First-principles data

At the PBEsol level, CoCu2 (space group Fm-3m) shows a cell volume of 160.4 Å³ and a number of atoms in the cell of 12.
At the r2SCAN level, Ti2CSb (space group P63/mmc, No. 194) shows a cell volume of 119.4 Å³, a number of atoms in the cell of 8 and a volume per atom of 14.92 Å³.
At the PET-OMat-S (machine-learned potential) level, Nb2RuIr3 (space group P2/m) shows a cell volume of 92.83 Å³ and a number of atoms in the cell of 6.
According to LDA, Rb3YCl6 (space group R-3, No. 148) has a cell volume (hexagonal axes) of 957.1 Å³ and a number of formula units Z of 3.